Formula; Symmetry; measured; Method; Constant-volume heat capacity at 50 K [J/(mol K)]; Constant-volume heat capacity at 100 K [J/(mol K)]; Constant-volume heat capacity at 200 K [J/(mol K)]; Constant-volume heat capacity at 298 K [J/(mol K)]; Constant-volume heat capacity at 600 K [J/(mol K)]; Constant-volume heat capacity at 1000 K [J/(mol K)]
L10 TiAl; -; -; r2SCAN; 4.6; 20.4; 38.4; 44.2; 48.4; 49.4
La1 Pd1; Cmcm; -; r2SCAN; 31.4; 44.0; 48.2; 49.2; 49.8; 49.8
Li6CoCl8 Suzuki phase; -; -; r²SCAN+U; 76; 212; 316; 346; 368; 372
Cu2 Ge1 Se3; Cc; Cu2 Ge1 Se3 (Imm2): heat capacity 148 J/(mol K) (300 K); r2SCAN; 52.8; 102.0; 134.4; 142.2; 147.6; 148.8
Cd1 O1; I4/mcm; Cd1 O1 (B1, Fm-3m): heat capacity 43.43 J/(mol K) (298 K); r2SCAN; 12.0; 24.2; 38.0; 43.4; 48.0; 49.2
C3 N6 Sc2; R-3c; -; r2SCAN; 22; 69; 138; 175; 223; 249
Se1 Te2 Zn3; Cc; -; r²SCAN+rVV10; 57.6; 106.8; 136.2; 143.4; 148.2; 148.8
Cd2 Mg1 S3; Cmc21; -; r2SCAN; 43.2; 82.2; 123.0; 136.2; 146.4; 148.2
BaMnH9; P63/mmc; -; r2SCAN; 29; 57; 88; 116; 180; 226
Li8 N2 Se1; I41md; -; r2SCAN; 25; 74; 160; 207; 254; 266
Al1 Pd1; P213; -; r2SCAN; 10.0; 26.4; 41.0; 45.4; 48.8; 49.4
nickelphosphide (Ni3P); -; heat capacity 87.79 J/(mol K) (298 K); r2SCAN; 16.4; 48.0; 78.8; 89.2; 96.8; 98.8